DFT results

The (100) facet of tetragonal ordered Hf0.5Zr0.5TiAs in No. 107 (3.7 Å thick film) was studied in HISS, where its density of states within about 0.2 eV of the Fermi level equals 0.882 states/eV per atom.

Within HSE06, orthorhombic Y4Pt3Ga in No. 25 (biaxially strained by +2% in the (001) plane, cell otherwise fixed) is found to have a density of states within about 0.2 eV of the Fermi level of 0.576 states/eV per atom, an energy relative to the unstrained cell of 11.18 meV/atom and a mean in-plane stress, positive in tension of 3.725 GPa.

The (001) facet of orthorhombic Ti2As in No. 62 (12.2 Å thick film) was studied in HSE06, where its density of states within about 0.2 eV of the Fermi level equals 0.531 states/eV per atom.

Within HSE06, orthorhombic Cu2CdPbO2Te2 in No. 42 (pressure: 2 GPa) is found to have a density of states within about 0.2 eV of the Fermi level of 0.192 states/eV per atom.

Within HSE06, hexagonal Nb2CSi in No. 194 is found to have a density of states within about 0.2 eV of the Fermi level of 0.275 states/eV per atom, a shear modulus (Hill average) of 124.7 GPa, a Young's modulus (Hill average) of 316.4 GPa, an elastic constant C11 of 330.8 GPa, an elastic constant C12 of 156.8 GPa and an elastic constant C13 of 177.9 GPa.

Within HSE06, orthorhombic MgScNi in No. 63 is found to have a density of states within about 0.2 eV of the Fermi level of 0.565 states/eV per atom.

Measurements on unstrained RuO2 (P42/mnm) find a plasma energy of 5.22 eV (Drude term of Drude-Lorentz fit, bulk). RuO2 in P42/mnm (+5.4% shear strain between [110] and [001]) was studied in LDA, where its density of states within about 0.2 eV of the Fermi level equals 0.590 states/eV per atom, its Drude plasma energy (mean over directions) equals 3.566 eV and its resistivity times mean free path, ρλ (mean over directions) equals 12.09 10⁻¹⁶ Ω m².

Within AM05, D022 TaPt3 in I4/mmm is found to have a density of states within about 0.2 eV of the Fermi level of 0.389 states/eV per atom and a mean Fermi velocity of 5.304 10⁵ m/s.

The (100) facet of tetragonal MgIrGe in No. 129 (10.2 Å thick film) was studied in TM, where its density of states within about 0.2 eV of the Fermi level equals 0.418 states/eV per atom.

Within r2SCAN, tetragonal W3V in No. 123 (remark: doubtful) is found to have a density of states within about 0.2 eV of the Fermi level of 0.361 states/eV per atom.

The (100) facet of tetragonal Zr4TaC4 in No. 87 (14.5 Å thick film) was studied in r2SCAN+SOC, where its density of states within about 0.2 eV of the Fermi level equals 0.448 states/eV per atom.

Within LDA, a (100) surface slab of Sc2Ni2In (~7 Å thick, indexed on the ordered crystal's axes) is found to have a density of states within about 0.2 eV of the Fermi level of 0.747 states/eV per atom.